amorphous Hf89La11 oxynitride with 5% N by r²SCAN+rVV10 (remark: a learned potential made the glass) -> S_vib(300 K) 2.53 k_B per atom, ZPVE 65.7 meV atom⁻¹
Ge₀.₁₆Si₀.₁₁P₀.₀₆Se₀.₆₇ glass by r²SCAN+rVV10 (remark: a learned potential made the glass) -> S_vib(300 K) 4.52 k_B per atom, ZPVE 33.6 meV atom⁻¹